First-principles data

palladium titanium molybdenum sulfide PdTiMoS₆ (Cm), isolated sheet, thickness 1 layer | r2SCAN+rVV10 | cleavage energy E<sub>cl</sub> 0.4 J/m2
ScSbSe<sub>2</sub>Te (R3m, rhombohedral), two-dimensional (2D) nanosheet, 2 layers | PBE+D3(BJ) | cleavage energy E<sub>cl</sub> 0.6 J/m2
BiSbSe<sub>3</sub> (R3m, rhombohedral), two-dimensional (2D) nanosheet, 1 layer | PBE+D3(BJ) | cleavage energy E<sub>cl</sub> 0.4 J/m2
MoWS<sub>3</sub>Se (Cm, monoclinic), two-dimensional (2D) nanosheet, 2 layers | PBE+D3(BJ) | cleavage energy E<sub>cl</sub> 0.6 J/m2